{"compound": "nickel palladium boride (Ni3PdB2)", "space_group": "Fmm2, no. 42", "method": "r²SCAN", "unit-cell volume (24 atoms) [Å³]": 225.1}
{"compound": "Cs3Sb2Br9", "space_group": "P-3m1, no. 164", "method": "r2SCANh", "unit cell volume (Z = 1) [Å³]": 539.0}
{"compound": "h-BN", "space_group": "P63/mmc", "method": "rVV10", "unit cell volume (4 atoms) [Å³]": 36.43}
{"compound": "fcc Ar", "space_group": "Fm-3m", "method": "HSE06+D3", "unit cell volume (4 atoms) [Å³]": 175.2}